{"compound": "CaMgAg intermetallic", "space_group": "Pnma", "method": "DFT (r2SCAN)", "unit cell volume (12 atoms) [Å³]": 297.8}
{"compound": "niobium sulfide (Nb₃S₄)", "space_group": "P6₃/m", "method": "DFT (r2SCAN)", "unit cell volume [Å³]": 272.9, "number of atoms in the cell": 14}
{"compound": "LaGe", "space_group": "F-43m", "method": "PET-MAD-S 1.6 (machine-learned potential)", "unit cell volume (8 atoms) [Å³]": 323.4}
{"compound": "Zr₂Co₂Ag intermetallic", "space_group": "Immm", "method": "EAM (force field)", "remark": "doubtful: it relaxed to a cell whose proportions differ from the given one's by over 8%", "unit cell volume [Å³]": 167.7, "number of formula units Z": 2}
{"compound": "zirconium hafnium nitride (Zr₃HfN₄)", "space_group": "Cmmm", "method": "PET-OMat-S (machine-learned potential)", "unit cell volume [Å³]": 192.3, "number of formula units Z": 2}
{"compound": "yttrium zinc tin oxide (Y₂ZnSnO₆)", "space_group": "C2/m", "method": "hybrid DFT (HSE06)", "unit cell volume (20 atoms) [Å³]": 249.3}
{"compound": "strontium rhodium boride (Sr₃Rh₈B₆)", "space_group": "Fmmm", "method": "DFT (r2SCAN)", "unit cell volume [Å³]": 950.0, "number of formula units Z": 4}
{"compound": "Zr₄CuGa₃ intermetallic", "space_group": "Pmm2", "method": "DFT (r2SCAN)", "unit cell volume [Å³]": 151.3, "number of atoms in the cell": 8}
{"compound": "chromium tantalum oxide (CrTaO₄)", "space_group": "I4₁md", "method": "DFT (PBEsol)", "unit cell volume (Z = 4) [Å³]": 257.8, "volume per atom [Å³]": 10.74}
{"compound": "Si3GeO8", "space_group": "Cmmm", "method": "rigid-ion Morse (force field)", "unit cell volume [Å³]": 206.7, "number of atoms in the cell": 24}
{"compound": "Sc2RuCo", "space_group": "Fm-3m", "method": "vdW-DF3-opt1", "unit cell volume (Z = 4) [Å³]": 244.1}
{"compound": "europium copper fluoride (EuCuF₆)", "space_group": "R3̄", "method": "DFT (r2SCAN)", "unit cell volume (hexagonal axes, 24 atoms) [Å³]": 336.0}
{"compound": "HfTi₂Cu₃ intermetallic", "space_group": "P3̄m1", "method": "PET-OMat-S (machine-learned potential)", "unit cell volume [Å³]": 92.36, "number of atoms in the cell": 6}
{"compound": "SnMo₃Se₂Te₆", "space_group": "P3m1", "method": "rev-vdW-DF2", "unit cell volume [Å³]": 305.6, "number of atoms in the cell": 12}
{"compound": "Sn₃SiC₄", "space_group": "P4̄3m", "method": "RPBE", "unit cell volume [Å³]": 121.4, "number of formula units Z": 1, "volume per atom [Å³]": 15.18}
{"compound": "MgSn(BO3)2", "space_group": "R-3", "method": "DFT (r2SCAN)", "unit cell volume (hexagonal axes) [Å³]": 287.7, "number of atoms in the cell": 30}
{"compound": "manganese arsenide (MnAs)", "space_group": "P6₃/mmc", "method": "DFT (PBEsol)", "unit cell volume (Z = 2) [Å³]": 59.12}
{"compound": "InAsO4", "space_group": "Cmcm", "method": "DFT (r2SCAN)", "unit cell volume [Å³]": 315.9, "number of atoms in the cell": 24}
{"compound": "strontium magnesium oxide (SrMgO₂)", "space_group": "Pnma", "method": "DFT (r2SCAN)", "unit cell volume [Å³]": 221.0, "number of formula units Z": 4, "volume per atom [Å³]": 13.81}
{"compound": "bcc Ba", "method": "DFT (PBEsol)", "unit cell volume [Å³]": 116.3, "number of atoms in the cell": 2}
{"compound": "Sn₆SiS₂O₆", "space_group": "R3m", "method": "rVV10", "unit cell volume (hexagonal axes, Z = 3) [Å³]": 983.5, "volume per atom [Å³]": 21.86}
{"compound": "CdSnBi₂ intermetallic", "space_group": "I4̄2d", "method": "DFT (r2SCAN)", "unit cell volume (Z = 4) [Å³]": 611.7}
{"compound": "Eu₂STe", "space_group": "P4/mmm", "method": "DFT (PBE)", "unit cell volume [Å³]": 121.5, "number of formula units Z": 1}
{"compound": "strontium zirconium titanium oxide (Sr₂ZrTiO₆)", "space_group": "I4/m", "method": "rigid-ion Morse (force field)", "unit cell volume (20 atoms) [Å³]": 261.9}